Simulation summary

We ran a calculation of effective masses (r2SCAN on HSE06's structure, without spin-orbit coupling) on NiAs-type MgSe (No. 194) and found that its r²SCAN mean hole effective mass mh* is 1.47 m_0, its m*_DOS,e is 0.60 m_0, its smallest principal value of the conduction-band effective mass tensor is 0.29 m_0, its heaviest principal electron mass is 0.44 m_0, its energy separation to the next conduction band at the CBM is 4.62 eV and its m*_DOS,h is 3.24 m_0.

When Al₄P₂S₃ (No. 36) is calculated with a calculation of effective masses (r2SCAN on HSE06's structure, without spin-orbit coupling), the r²SCAN mean hole effective mass mh* is 0.92 m_0, the m*_DOS,e is 1.50 m_0, the smallest principal value of the conduction-band effective mass tensor is 0.37 m_0, the heaviest principal electron mass is 32.23 m_0, the energy separation to the next conduction band at the CBM is 0.02 eV and the m*_DOS,h is 1.16 m_0.

When CdCaGe₂N₄ (No. 82) is calculated with a calculation of effective masses (r2SCAN on HSE06's structure, without spin-orbit coupling), the r²SCAN mean hole effective mass mh* is 2.49 m_0, the m*_DOS,e is 0.20 m_0, the smallest principal value of the conduction-band effective mass tensor is 0.20 m_0, the heaviest principal electron mass is 0.21 m_0, the energy separation to the next conduction band at the CBM is 2.19 eV and the m*_DOS,h is 8.05 m_0.

We ran a calculation of effective masses (r2SCAN on HSE06's structure, without spin-orbit coupling) on Ga₂SrN₂ (No. 166) and found that its r²SCAN mean hole effective mass mh* is 0.32 m_0, its m*_DOS,e is 0.18 m_0, its smallest principal value of the conduction-band effective mass tensor is 0.13 m_0, its heaviest principal electron mass is 0.23 m_0, its energy separation to the next conduction band at the CBM is 1.79 eV and its m*_DOS,h is 0.55 m_0.